With PET-OMat-S (machine-learned potential), we obtain for CsPbI3 in Cmcm, no. 63 a volume of the conventional unit cell (20 atoms) of 976.9 Å³ and a volume per atom of 48.84 Å³.
With DFT-r2SCAN, we obtain for Na4Ni3Ir5B8 in P2, no. 3 a volume of the conventional unit cell (20 atoms) of 267.2 Å³.
With DFT-PBEsol, we obtain for TiPdSi2 in P4/mmm, no. 123 a volume of the conventional unit cell (Z = 1) of 55.34 Å³.
With DFT-r2SCAN, we obtain for TiWPd6 in P4/mmm a volume of the conventional unit cell (Z = 1) of 118.4 Å³.
Calculations on Ba2LaReO6 in P21, no. 4 with DFT-r2SCAN yield a volume of the conventional unit cell (Z = 2) of 323.0 Å³ and a volume per atom of 16.15 Å³.
Calculations on Ba2TiSnO6 in Fm-3m, no. 225 with DFT-r2SCAN yield a volume of the conventional unit cell of 539.0 Å³ and a number of formula units Z of 4.
Calculations on ScGe in P21/m with DFT-r2SCAN yield a volume of the conventional unit cell of 76.23 Å³ and a number of formula units Z of 2.
Calculations on PdMg3 in Pm-3m, no. 221 with LAK yield a volume of the conventional unit cell of 74.45 Å³ and a number of formula units Z of 1.
With DFT (LDA), we obtain for W3Si4 in I4/mmm, no. 139 a volume of the conventional unit cell of 189.4 Å³ and a number of formula units Z of 2.
With PET-OMat-S (machine-learned potential), we obtain for VWO5 in Pmm2 a volume of the conventional unit cell (Z = 2) of 186.8 Å³.
Calculations on Mg2ZnAsClI2 in Pm, no. 6 with DFT-PBEsol yield a volume of the conventional unit cell (7 atoms) of 216.9 Å³.
Calculations on HfSiS4 in I41/amd, no. 141 with DFT-PBEsol yield a volume of the conventional unit cell (Z = 4) of 490.9 Å³.
With DFT-PBEsol, we obtain for RbTlO2 in R-3m a volume of the conventional unit cell (hexagonal axes) of 199.8 Å³ and a number of atoms in the cell of 12.
With r2SCAN+SOC, we obtain for YLu3Sb2Se2 in Cm, no. 8 a volume of the conventional unit cell of 406.8 Å³ and a number of formula units Z of 2.
With DFT-r2SCAN, we obtain for Hf2ZrAlN in Cmcm, no. 63 a volume of the conventional unit cell (Z = 4) of 337.8 Å³.
Calculations on cubic SrSnO3 in Pm-3m with DFT-r2SCAN yield a volume of the conventional unit cell (Z = 1) of 67.00 Å³.
With DFT-PBEsol, we obtain for α-SrAl2O4 a volume of the conventional unit cell (Z = 4) of 382.2 Å³ and a volume per atom of 13.65 Å³.
Calculations on δ-WN with DFT (LDA) yield a volume of the conventional unit cell of 19.90 Å³ and a number of formula units Z of 1.
Calculations on SbC2N2F5 in Cmcm, no. 63 with r2SCAN+rVV10 yield a volume of the conventional unit cell of 631.6 Å³, a number of formula units Z of 4 and a volume per atom of 15.79 Å³.
With PET-MAD-S 1.6+D3(BJ) (machine-learned potential), we obtain for CaPbS2 in R-3m, no. 166 a volume of the conventional unit cell (hexagonal axes) of 296.1 Å³ and a number of atoms in the cell of 12.
Calculations on Cu4ZnCdGe2S4Te4 in P1, no. 1 with DFT-PBEsol yield a volume of the conventional unit cell (16 atoms) of 363.6 Å³.
Calculations on wurtzite CdTe in P63mc with PET-OMAD-S (machine-learned potential) yield a volume of the conventional unit cell of 137.1 Å³ and a number of atoms in the cell of 4.
With DFT-HSE06, we obtain for LaO2 in C2/m, no. 12 a volume of the conventional unit cell (Z = 4) of 184.7 Å³.
With DFT-PBEsol, we obtain for Hg3Sn2S2Te3 in R3m a volume of the conventional unit cell (hexagonal axes) of 764.2 Å³, a number of atoms in the cell of 30 and a volume per atom of 25.47 Å³.
With DFT-PBE, we obtain for α-Co2SiO4 a volume of the conventional unit cell (Z = 4) of 296.5 Å³ and a volume per atom of 10.59 Å³.
Calculations on Fr2KYI6 in Fm-3m with r2SCAN+SOC yield a volume of the conventional unit cell (40 atoms) of 2047 Å³.
With DFT-r2SCAN, we obtain for HoMnGe in Pnma, no. 62 a volume of the conventional unit cell (Z = 4) of 234.0 Å³.
Calculations on Si2GeSn in Cm with PET-OMat-S (machine-learned potential) yield a volume of the conventional unit cell of 412.8 Å³ and a number of formula units Z of 4.
With DFT-r2SCAN, we obtain for Li2PdF5 in Cc a volume of the conventional unit cell of 427.2 Å³ and a number of formula units Z of 4.
With DFT-PBEsol, we obtain for K4SiCN4 in C2/m, no. 12 a volume of the conventional unit cell of 391.8 Å³ and a number of formula units Z of 2.
Calculations on PtCuAl in P3m1, no. 156 with DFT (LDA) yield a volume of the conventional unit cell of 40.67 Å³ and a number of atoms in the cell of 3.
Calculations on monoclinic Li2SO4 with DFT-HSE06 yield a volume of the conventional unit cell (Z = 4) of 331.0 Å³ and a volume per atom of 11.82 Å³.